r2SCAN+U predicts that LiSr15Cu8Ir8O48 (P1) has an incompressibility of 133 GPa.
MACE-MPA-0 (machine-learned potential) gives orthorhombic TaVSi (Imma) an incompressibility of 211 GPa.